## HfZr2TiN4 (C2/m), neutral Hf vacancy, 32-atom cell, from the pure elements
PBEsol results
E_form: 3.3 eV

## strontium orthogermanate (Sr2GeO4) (P2_1/c, monoclinic), (011)-oriented surface, top layer O, then O, O and Ge
r²SCAN results
specific surface energy: 0.9 J m⁻²

## InAl2N3 (Cmc21), at 300 K
r²SCAN results
percentage ratio of third-order to harmonic forces under classical thermal sampling: 13
four-phonon share of heat-carrying phonon scattering in per cent: 3
percentage of lattice thermal conductivity from wave-like tunnelling: 0.00

## AsBePSi (001) surface (Cc, monoclinic), top layer a half-occupied layer of BeSi, then AsP, from the bulk band edges
r²SCAN results
conduction band minimum below the vacuum level: 3.7 eV

## RbH(110) on rhombohedral Al2O3(0001)
r2SCAN+rVV10 results
W_sep: 1.53 J m⁻²
shortest interatomic distance across the interface: 1.64 Å
interface dipole Δ: -1.64 eV

## CaPt2SnV (I-4m2, tetragonal)
vdW-DF3-opt2 results
D(E) averaged from about 0.2 eV below to about 0.2 eV above EF: 0.686 states/eV per atom

## La3AlO6 (Cmc21), (110) surface
r²SCAN results
remark: on (110), O next to La, H to O
final-state energy EFS for H2O dissociation onto adjacent sites, with this calculation's XC functional: -1.18 eV

## Ag2ZnSnSeTe3 (Cm)
N12-SX results
computed VBM–CBM gap: 0.3 eV

## DyK3Pm2Te6 (C2/m, monoclinic)
r2SCAN+rVV10 results
effective hole mass parallel to b: 0.38 mₑ
m*h,a: 0.39 mₑ
effective hole mass along the ab-plane normal: 2.1 mₑ

## BiNO5Pb (Cm, monoclinic)
r2SCAN+rVV10 results
⟨V_Bader⟩(Pb): 21.8 Å3
⟨V_Bader⟩(Bi): 19.8 Å3
⟨V_Bader⟩(N): 5.4 Å3
⟨V_Bader⟩(O): 13.5 Å3

## In3IrK (Pm-3m, cubic)
r²SCAN results
N_5d(EF) of Ir in states/(eV·Ir atom): 0.88
N_5s(EF) of In in states/(eV·In atom): 0.029
N_5p(EF) of In in states/(eV·In atom): 0.62

## Br2Cl4Rb2U (C2/m, monoclinic)
r2SCAN+U results
Br 4p-band center vs. VBM (occupied states): -1.84 eV
Cl 3p PDOS per atom integrated over occupied states: 5.4
Cl 3p-band center vs. VBM (occupied states): -2.55 eV

## Ca2H3Cl (P-3m1)
r²SCAN results
electric field gradient Vzz at Ca: 2.17 ×10²¹ V/m²
EFG asymmetry parameter η at the Ca site: 0.00
unsigned quadrupole coupling constant (QCC) of Ca: 2.14 MHz
highest nuclear quadrupole resonance frequency of calcium: 0.459 MHz
electric field gradient Vzz at Cl: 0.96 ×10²¹ V/m²
EFG asymmetry parameter η at the Cl site: 0.00

## BaBiFMg (P4/nmm, tetragonal)
r²SCAN results
lowest optical-branch frequency at the BZ center (negative for an imaginary mode): 57.60 cm⁻¹
one-third of the trace of the high-frequency dielectric tensor: 7.149
static refractive index n(0) averaged over directions: 2.674

## Pd15Ga4Bi (P4/mmm)
r²SCAN results
atomic volume: 15 Å^3/atom

## Au4SiSr (Cmcm, orthorhombic)
r²SCAN results
plasma frequency: 3.55 eV
rms Fermi velocity ⟨v_F²⟩^(1/2): 5.76 ×10⁵ m/s
ρ0λ product: 25.0 ×10⁻¹⁶ Ω m²
lowest free-carrier plasma energy: 2.63 eV
maximum plasma frequency: 4.61 eV
resistivity × MFP along the best axis: 16.2 ×10⁻¹⁶ Ω m²